Calculated properties

[r2SCAN+rVV10] Ag₈Hg₃Sn₄TaSe₁₆(101̄) surface (space group P1) (remark: perhaps lowered by a distortion): surface energy σ = 0.4 J/m^2
[r2SCAN+rVV10 with HSE06 band edges] ceria(110) on top of zinc silicon arsenide (110): valence band offset ΔE_v (positive if lower in ZnSiAs₂) = -2.70 eV, conduction band offset ΔE_c (positive if lower in ZnSiAs₂) = -0.91 eV
[HSE06] BaPd₂S₄ (space group P2₁/m), +1.6% biaxial strain in (001), no Poisson relaxation: calculated smallest direct gap = 2.064 eV
[HSE06] TaHf₃C₄ (space group Pm3̄m): calculated band gap = 0.0 eV